Computed values

When B3 aluminum monophosphide is calculated with GFN1-xTB (tight binding), the volume of the conventional unit cell is 171.9 Å³ and the number of formula units Z is 4.
When La2Zr2BiSb (Fmm2) is calculated with r2SCAN, the unit-cell volume is 693.4 Å³ and the number of formula units Z is 4.
When KGaAsH (P3m1) is calculated with PET-OMAD-S (machine-learned potential), the volume of the conventional unit cell (4 atoms) is 84.17 Å³.
When HgBrF5 (No. 15) is calculated with r²SCAN+rVV10, the cell volume V (28 atoms) is 384.4 Å³ and the volume per atom is 13.73 Å³.
When Si5CSn4 (No. 1) is calculated with PET-OMat-S (machine-learned potential), the conventional cell volume (10 atoms) is 230.8 Å³.
When Co2NiGe6 (No. 164) is calculated with PBEsol, the volume of the unit cell is 132.7 Å³ and the number of atoms in the cell is 9.
We ran PET-OMat-S (machine-learned potential) on Zr3Nb3SnSb (No. 146) and found that its unit cell volume (hexagonal axes, 24 atoms) is 493.6 Å³ and its volume per atom is 20.57 Å³.
When LiMg2Pt (No. 225) is calculated with PET-OMAD-S (machine-learned potential), the unit cell volume is 257.4 Å³ and the number of formula units Z is 4.
We ran PET-MAD-S 1.6 (machine-learned potential) on Cu2HgSnS3Te (No. 8) and found that its cell volume is 373.8 Å³, its number of formula units Z is 2 and its volume per atom is 23.36 Å³.
When Cd2SeS (No. 115) is calculated with LDA, the unit cell volume is 101.2 Å³ and the number of formula units Z is 1.
When In2Al2SbAs3 (No. 8) is calculated with r2SCAN, the volume of the unit cell is 432.7 Å³ and the number of atoms in the cell is 16.
We ran r²SCAN+D3(BJ) on BaMgIn2 (No. 225) and found that its volume of the conventional unit cell is 469.8 Å³, its number of formula units Z is 4 and its volume per atom is 29.36 Å³.
We ran r²SCAN+SOC on ZrPd5Ga (No. 123) and found that its volume of the unit cell (Z = 1) is 112.7 Å³.
When CdZn7O8 (No. 156) is calculated with r2SCAN, the conventional cell volume is 196.8 Å³, the number of formula units Z is 1 and the volume per atom is 12.30 Å³.
We ran SevenNet-l3i5+D3(BJ) (machine-learned potential) on ZrTi3O8 (No. 10) and found that its unit cell volume is 133.8 Å³ and its number of formula units Z is 1.
We ran MEAM (force field) on L12 Pd3Fe and found that its cell volume V (Z = 1) is 56.92 Å³ and its volume per atom is 14.23 Å³.
We ran PBEsol on TeSe2 (No. 1) and found that its unit cell volume (3 atoms) is 77.89 Å³.
When CoPd2Te2 (No. 72) is calculated with r2SCAN, the unit cell volume (Z = 4) is 367.0 Å³.
We ran PET-OMat-S+D3(BJ) (machine-learned potential) on CIP (No. 59) and found that its unit-cell volume (6 atoms) is 180.8 Å³.
When KCuC2 (No. 123) is calculated with HSE06, the unit cell volume is 92.85 Å³ and the number of formula units Z is 1.
We ran PW91 on Li3In2 (R-3m) and found that its volume of the unit cell (hexagonal axes) is 289.8 Å³, its number of formula units Z is 3 and its volume per atom is 19.32 Å³.
When TiV(BO3)2 (No. 148) is calculated with HSE06, the volume of the conventional unit cell (hexagonal axes, Z = 3) is 278.4 Å³.
We ran r2SCAN on Ga2TeS2 (No. 109) and found that its volume of the conventional unit cell (20 atoms) is 522.6 Å³.
When BaZnOTe (No. 11) is calculated with HSEsol, the conventional cell volume is 213.2 Å³, the number of formula units Z is 2 and the volume per atom is 26.65 Å³.